Computed values

- Hf2OZr (No. 9): r²SCAN DOS at the Fermi level (SOC included) 0.27 per eV per atom, spin-orbit-corrected cohesive energy E_coh 6.60 eV atom⁻¹